When the Co-Ni-Cu compound Co2Ni2Cu (#166) is calculated with EAM (force field), the volume of the conventional unit cell (hexagonal axes) is 167.4 Å³ and the number of formula units Z is 3.